At the DFT-PBEsol level, HfNi2Si2 (I4/mmm) shows a volume of the conventional unit cell of 132.4 Å³ and a number of formula units Z of 2.